formula & symmetry & functional & result \\
\hline
BaCa2SeO6 & R-3 & PBEsol & unit-cell volume (hexagonal axes, 30 atoms) 421.9 Å³; volume per atom 14.06 Å³ \\
CdCsGdSe$_3$ & Cmcm, no. 63 & PBEsol & unit-cell volume (24 atoms) 743.3 Å³ \\
Co$_3$Cs$_2$KSe$_6$ & C2/m, no. 12 & r²SCAN & unit-cell volume (Z = 2) 552.9 Å³ \\
C$_3$Hf$_2$Mo & C2/m, no. 12 & r²SCAN+SOC & unit-cell volume (Z = 2) 139.8 Å³ \\